Simulation summary

r2SCAN+rVV10 predicts that Cl2InO2Tl (space group P21/m, No. 11) has a volume of the conventional unit cell of 241.2 Å³ and a number of formula units Z of 2.
GGA-PBEsol predicts that GeKSb (space group P3m1, No. 156) has a volume of the conventional unit cell of 93.73 Å³, a number of formula units Z of 1 and a volume per atom of 31.24 Å³.
r²SCAN predicts that Ca4Na2Ni3O12Sc (space group C2, No. 5) has a volume of the conventional unit cell (Z = 2) of 495.9 Å³ and a volume per atom of 11.27 Å³.
r2SCAN+D4 gives CdZn3Se2Te2 (space group Pm) a volume of the conventional unit cell of 213.4 Å³ and a number of formula units Z of 1.
GGA-PBEsol gives C8Ge3Si3 (space group R3m, No. 160) a volume of the conventional unit cell (hexagonal axes) of 437.7 Å³, a number of formula units Z of 3 and a volume per atom of 10.42 Å³.
r²SCAN gives SiAs (space group R3m) a volume of the conventional unit cell (hexagonal axes) of 286.8 Å³ and a number of formula units Z of 6.
r²SCAN predicts that CaBi2ZrO6 (space group R-3) has a volume of the conventional unit cell (hexagonal axes, 30 atoms) of 459.5 Å³.
DFT-LDA gives V2CGe (space group P63/mmc) a volume of the conventional unit cell (8 atoms) of 90.15 Å³.
r²SCAN gives LiO2Ti (space group I41/amd, No. 141) a volume of the conventional unit cell (Z = 4) of 137.9 Å³.
GGA-PBEsol gives Al7GaNi4 (space group R3m, No. 160) a volume of the conventional unit cell (hexagonal axes) of 534.5 Å³ and a number of formula units Z of 3.
GGA-PBEsol predicts that Ag4Ca2MgZn3 (space group P-4m2, No. 115) has a volume of the conventional unit cell (10 atoms) of 201.7 Å³.
r²SCAN gives ORbTe2V2 (space group P4/mmm, No. 123) a volume of the conventional unit cell of 142.3 Å³, a number of formula units Z of 1 and a volume per atom of 23.72 Å³.